First-principles data

PBEsol+DMFT at 600 K with a fixed double counting gives iron dioxide (FeO2) [Pbcn, #60] (double counting: fixed, bands: pbesol, kelvin: 600) a relative DMFT spectral weight of the magnetic ions at the poorer gap edge (taken as 0 for no gap or a gap set by a wide band) of 0.00 % and a DMFT lasting moment m averaged over the Fe sites of 2.14 Bohr magnetons. PBEsol+DMFT at 600 K gives ScTi5N6 [C2/m, #12] a relative DMFT spectral weight of the magnetic ions at the poorer gap edge (taken as 0 for no gap or a gap set by a wide band) of 0.00 %.